Computed values

t-Te
functional: r2SCAN+rVV10
bulk modulus without zero-point or thermal effects: 20 GPa
B(0 K): 20 GPa
B(300 K): 17 GPa
constant-pressure heat capacity at 300 K: 25.0 J/(mol K)
specific heat capacity at 300 K: 0.196 J/(g K)
measured: bulk modulus 23 GPa (measurement temperature between 1 and 300 K), heat capacity 25.8 J/(mol K)

BaCu₂S₂ [No. 62]
functional: r²SCAN
bulk modulus without zero-point or thermal effects: 73 GPa
B(0 K): 71 GPa
B(300 K): 66 GPa
constant-pressure heat capacity at 300 K: 124.0 J/(mol K)
specific heat capacity at 300 K: 0.377 J/(g K)